Computed values

crystal & space group & theory & result \\
\hline
CaPa2S6 & P-31m & r²SCAN+rVV10 & unit cell volume 242.3 Å³; number of formula units Z 1; volume per atom 26.92 Å³ \\
Fr2KAsH2F4 & I4/mmm & DFT-PBEsol & cell volume V 393.7 Å³; number of formula units Z 2 \\
WTaNbMo$_{3}$ & Cmm2 & HSE03 & unit cell volume (12 atoms) 194.5 Å³; volume per atom 16.21 Å³ \\
Ag2CaPbCl6 & R3 & DFT (LDA) & unit-cell volume (hexagonal axes) 736.5 Å³; number of formula units Z 3 \\
H$_{3}$SBr & R3m & optB88-vdW & cell volume (hexagonal axes, 15 atoms) 230.0 Å³; volume per atom 15.33 Å³ \\
WMoS$_{2}$Se$_{2}$ & Cm & GFN1-xTB (tight binding) & conventional cell volume 217.6 Å³; number of formula units Z 2 \\
PbMg4S3Se2 & Imm2 & PET-MAD-S 1.6 (machine-learned potential) & unit-cell volume 527.1 Å³; number of atoms in the cell 20 \\
CaNb$_{2}$O$_{6}$ & Fm$\bar{3}$m & PBE+U & unit cell volume (36 atoms) 495.8 Å³ \\